[r2SCAN+U+rVV10] MnInBr3 [Pnma] (remark: has imaginary modes): softest phonon mode frequency (negative if unstable) = -10 cm⁻¹, maximum phonon frequency = 213 cm⁻¹, maximum longitudinal phonon frequency at the Gamma point = 213 cm⁻¹
[r2SCAN+U] Cr2MoF8 [C2/m] (remark: has imaginary modes): softest phonon mode frequency (negative if unstable) = -261 cm⁻¹
[r2SCAN+U] CaVSiO5 [C2/c] (remark: has imaginary modes): softest phonon mode frequency (negative if unstable) = -207 cm⁻¹, maximum phonon frequency = 1014 cm⁻¹, maximum longitudinal phonon frequency at the Gamma point = 1001 cm⁻¹
[r2SCAN+rVV10] PbS3 [P21/m] (remark: has imaginary modes): softest phonon mode frequency (negative if unstable) = -21 cm⁻¹, maximum phonon frequency = 713 cm⁻¹
[r2SCAN] Ca3SiO4Br2 [P-1] (remark: has imaginary modes): softest phonon mode frequency (negative if unstable) = -20 cm⁻¹, maximum phonon frequency = 977 cm⁻¹, maximum longitudinal phonon frequency at the Gamma point = 977 cm⁻¹
[r2SCAN+U] Sr3FeO4F [I4/mcm] (remark: has imaginary modes): softest phonon mode frequency (negative if unstable) = -61 cm⁻¹, maximum phonon frequency = 701 cm⁻¹, maximum longitudinal phonon frequency at the Gamma point = 696 cm⁻¹
[r2SCAN+rVV10] ordered La2Se2.5S0.5 [Immm] (remark: has imaginary modes): softest phonon mode frequency (negative if unstable) = -19 cm⁻¹, maximum phonon frequency = 263 cm⁻¹, maximum longitudinal phonon frequency at the Gamma point = 259 cm⁻¹
[r2SCAN] Cu2Cr3TaS8 [R-3m] (remark: has imaginary modes): softest phonon mode frequency (negative if unstable) = -40 cm⁻¹